Computed values

| compound | symmetry | theory | result |
|---|---|---|---|
| Ca2MgTe3 | Cmc21 | r2SCAN+rVV10 | unit-cell volume 1442 Å³; number of atoms in the cell 48; volume per atom 30.04 Å³ |
| HfGe2TiO8 | #82 | DFT-LDA | unit-cell volume 229.9 Å³; number of formula units Z 2; volume per atom 9.580 Å³ |
| Ti2PdPt | #25 | EAM (force field) | unit-cell volume (4 atoms) 65.53 Å³ |
| Ti6VSb | Amm2 | r2SCAN meta-GGA | unit-cell volume 280.5 Å³; number of atoms in the cell 16 |
| NiGa2O4 | Imma | PBE+U | unit-cell volume 293.4 Å³; number of formula units Z 4 |
| SrCuZnF7 | #74 | r2SCAN meta-GGA | unit-cell volume (Z = 4) 550.8 Å³ |
| Cu11Hg6ZnSn5BTe24 | P1 | HSEsol | unit-cell volume 1375 Å³; number of formula units Z 1; volume per atom 28.64 Å³ |
| Rb2Pt3CmS6 | Fmmm | r2SCAN+rVV10 | unit-cell volume (96 atoms) 2371 Å³ |
| CuMn2GeO6 | #146 | PET-OMat-S (machine-learned potential) | unit-cell volume (hexagonal axes) 314.0 Å³; number of formula units Z 3 |
| TaAgCu | #129 | r2SCAN meta-GGA | unit-cell volume (Z = 2) 94.43 Å³; volume per atom 15.74 Å³ |
| MgBeSe2 | #122 | HSE06 hybrid DFT | unit-cell volume 341.3 Å³; number of atoms in the cell 16 |
| BaSc2O2 | #139 | LAK | unit-cell volume (Z = 2) 255.3 Å³ |
| CuPbF6 | #143 | r2SCAN meta-GGA | unit-cell volume (Z = 3) 330.6 Å³; volume per atom 13.77 Å³ |
| Hf3Pt2Ag3 | #189 | r2SCAN meta-GGA | unit-cell volume 151.2 Å³; number of atoms in the cell 8; volume per atom 18.90 Å³ |
| Ba2Ru3O10 | #12 | r2SCAN meta-GGA | unit-cell volume (30 atoms) 429.3 Å³ |
| OsSbS | #14 | r2SCAN+rVV10 | unit-cell volume (Z = 4) 222.4 Å³ |